Computed values

According to DFT (r2SCAN), trigonal ordered Sr0.5Ca0.5CuZn [P-3m1, trigonal] has a reflectivity (450 nm) of 70 %, a reflectivity (550 nm) of 68 %, a reflectivity (633 nm) of 67 % and a reflectivity (650 nm) of 68 %.
According to DFT (r2SCAN), rhombohedral SrNiZnGa [R3m, rhombohedral] has a reflectivity (450 nm) of 50 %, a reflectivity (550 nm) of 48 %, a reflectivity (633 nm) of 53 % and a reflectivity (650 nm) of 55 %.
According to DFT (r2SCAN), InGa4Bi [P6/mmm] has a reflectivity (450 nm) of 77 %, a reflectivity (550 nm) of 80 %, a reflectivity (633 nm) of 78 % and a reflectivity (650 nm) of 78 %.
According to DFT (r2SCAN), monoclinic LaC [C2/m, monoclinic] has a reflectivity (450 nm) of 42 %, a reflectivity (550 nm) of 44 %, a reflectivity (633 nm) of 44 % and a reflectivity (650 nm) of 46 %.
According to DFT (r2SCAN), trigonal YMgZn2Ga2 [P-3m1, trigonal] has a reflectivity (450 nm) of 60 %, a reflectivity (550 nm) of 56 %, a reflectivity (633 nm) of 53 % and a reflectivity (650 nm) of 53 %.
According to DFT (r2SCAN), monoclinic CaNiGe [C2/m, monoclinic] has a reflectivity (450 nm) of 39 %, a reflectivity (550 nm) of 45 %, a reflectivity (633 nm) of 53 % and a reflectivity (650 nm) of 55 %.
According to DFT (r2SCAN), cubic Ti3SnO [Pm-3m, cubic] has a reflectivity (450 nm) of 42 %, a reflectivity (550 nm) of 58 %, a reflectivity (633 nm) of 63 % and a reflectivity (650 nm) of 64 %.
At the r2SCAN+rVV10 level, cubic BaPt4Bi12 [Im-3, cubic] shows a reflectivity (450 nm) of 57 %, a reflectivity (550 nm) of 62 %, a reflectivity (633 nm) of 62 % and a reflectivity (650 nm) of 62 %.
According to DFT (r2SCAN), Mg2Ag3Al [Cmcm] has a reflectivity (450 nm) of 72 %, a reflectivity (550 nm) of 67 %, a reflectivity (633 nm) of 61 % and a reflectivity (650 nm) of 59 %.
At the DFT (r2SCAN) level, hexagonal Ti3Ir3Ge2Si [P-62m, hexagonal] shows a reflectivity (450 nm) of 49 %, a reflectivity (550 nm) of 51 %, a reflectivity (633 nm) of 52 % and a reflectivity (650 nm) of 52 %.
According to DFT (r2SCAN), TaVSi [P-62m] has a reflectivity (450 nm) of 54 %, a reflectivity (550 nm) of 58 %, a reflectivity (633 nm) of 60 % and a reflectivity (650 nm) of 60 %.
According to DFT (r2SCAN), cubic Ba4Re6O19 [I23, cubic] has a reflectivity (450 nm) of 9 %, a reflectivity (550 nm) of 21 %, a reflectivity (633 nm) of 19 % and a reflectivity (650 nm) of 23 %.